Simulation summary

C5H8S2 (P21/c) by r2SCAN+rVV10 → energy above hull 181 meV/atom, cohesive energy 4.22 eV/atom, density 1.52 g/cm³
FrAgThS3 (Cmcm) by r2SCAN+rVV10 → energy above hull 0.0 meV/atom, density 6.27 g/cm³, formation energy with spin-orbit coupling -1.639 eV/atom
Fr4AmO4 (C2/m) by r2SCAN+rVV10 → energy above hull 0.0 meV/atom, density 8.60 g/cm³, formation energy with spin-orbit coupling -1.930 eV/atom
Ga2V4O9 (C2/c) by r2SCAN+U → energy above hull 34 meV/atom, density 5.38 g/cm³
Tl6SeSF2 (P1) by r2SCAN+rVV10 → energy above hull 44 meV/atom, cohesive energy 3.13 eV/atom, density 8.55 g/cm³, formation energy with spin-orbit coupling -0.889 eV/atom
AgCm2Cl8 (C2/m) by r2SCAN+rVV10 → energy above hull 29 meV/atom, cohesive energy 4.04 eV/atom, density 5.61 g/cm³, net moment 13 μB per formula unit, formation energy with spin-orbit coupling -2.024 eV/atom
RbCu2PuBr6 (R-3) by r2SCAN+rVV10 → energy above hull 101 meV/atom, cohesive energy 3.41 eV/atom, density 4.43 g/cm³, formation energy with spin-orbit coupling -1.223 eV/atom
SrCaCu2F8 (I-4) by r2SCAN → energy above hull 80 meV/atom, cohesive energy 4.54 eV/atom, density 4.17 g/cm³
CaWN3 (C2/m) by r2SCAN → energy above hull 72 meV/atom, cohesive energy 5.71 eV/atom, density 6.34 g/cm³, formation energy with spin-orbit coupling -0.820 eV/atom
C4H5AgN4S2 (P-1) by r2SCAN+rVV10 → energy above hull 205 meV/atom, cohesive energy 4.43 eV/atom, density 2.39 g/cm³
RbZn4As2P (P4/mmm) by r2SCAN → energy above hull 0.0 meV/atom, cohesive energy 2.37 eV/atom, density 5.05 g/cm³
Rb3Tl3HgF8 (R-3m) by r2SCAN → energy above hull 59 meV/atom, cohesive energy 3.28 eV/atom, density 5.98 g/cm³, formation energy with spin-orbit coupling -2.170 eV/atom
Sr2YGaS5 (Cmc21) by r2SCAN → energy above hull 19 meV/atom, cohesive energy 4.84 eV/atom, density 3.79 g/cm³
In2CrSnBr6 (P-1) by r2SCAN+U+rVV10 → energy above hull 52 meV/atom, density 4.68 g/cm³, formation energy with spin-orbit coupling -0.781 eV/atom
Na2SnGeBr6 (R3) by r2SCAN+rVV10 → energy above hull 30 meV/atom, cohesive energy 2.98 eV/atom, density 3.72 g/cm³, formation energy with spin-orbit coupling -1.103 eV/atom
Li4Tm3YS8 (R-3m) by r2SCAN → energy above hull 1 meV/atom, density 4.60 g/cm³
K2MgZrMo4O16 (C2/m) by r2SCAN → energy above hull 1 meV/atom, cohesive energy 5.68 eV/atom, density 3.34 g/cm³
C5H8N4O4 (Cc) by r2SCAN+rVV10 → energy above hull 61 meV/atom, cohesive energy 4.78 eV/atom, density 1.67 g/cm³
TbZnPO (R-3m) by r2SCAN (remark: 4f levels left out) → energy above hull 0.0 meV/atom, density 6.81 g/cm³
ferroelectric ammonium sulphate by r2SCAN+rVV10 → energy above hull 0.0 meV/atom, cohesive energy 3.77 eV/atom, density 1.83 g/cm³; vs measured: (NH4)2SO4 (mascagnite, Pnma): density = 1.76 g/cm³
C4H18Cl6Hg3N2O2S2 (P-1) by r2SCAN+rVV10 → energy above hull 63 meV/atom, cohesive energy 3.39 eV/atom, density 3.63 g/cm³, formation energy with spin-orbit coupling -0.568 eV/atom
C11H6AgNO4 (P-1) by r2SCAN+rVV10 → energy above hull 232 meV/atom, cohesive energy 5.44 eV/atom, density 2.38 g/cm³
CaScH5 (C2/c) by r2SCAN → energy above hull 34 meV/atom, cohesive energy 3.14 eV/atom, density 2.14 g/cm³
PbAt2 (P63mc) by r2SCAN+rVV10 → energy above hull 0.0 meV/atom, density 7.79 g/cm³, formation energy with spin-orbit coupling -0.420 eV/atom